DFT results

r2SCAN gives hexagonal Zr$_4$N$_3$S [No. 194] a logarithmic moment ω$_{log}$ of the Eliashberg spectral function at the r2SCAN level of 27.1 meV, an intrinsic London penetration depth calculated with r²SCAN of 57 nm, a r2SCAN superconducting coherence length in the clean limit of 119 nm, a spread of SC gap Δ(k) over the FS, r2SCAN of 26 % and a r2SCAN-calculated λ × mean-squared phonon energy of 723 meV².
r2SCAN predicts that orthorhombic thorium ruthenium boride (ThRu$_2$B$_2$) [No. 70] has a logarithmic moment ω$_{log}$ of the Eliashberg spectral function at the r2SCAN level of 16.8 meV and a twice the first moment of the Eliashberg function α²F(ω) of 325 meV².
r2SCAN gives tetragonal barium palladium silicide (BaPdSi$_3$) [No. 107] a logarithmic moment ω$_{log}$ of the Eliashberg spectral function at the r2SCAN level of 19.2 meV, an intrinsic London penetration depth calculated with r²SCAN of 50 nm, a r2SCAN superconducting coherence length in the clean limit of 181 nm, a spread of SC gap Δ(k) over the FS, r2SCAN of 42 % and a r2SCAN-calculated λ × mean-squared phonon energy of 343 meV².
r2SCAN gives OsRhAs2 [Pmn21] a logarithmic moment ω$_{log}$ of the Eliashberg spectral function at the r2SCAN level of 8.3 meV, an intrinsic London penetration depth calculated with r²SCAN of 82 nm, a r2SCAN superconducting coherence length in the clean limit of 199 nm, a spread of SC gap Δ(k) over the FS, r2SCAN of 72 % and a r2SCAN-calculated λ × mean-squared phonon energy of 102 meV².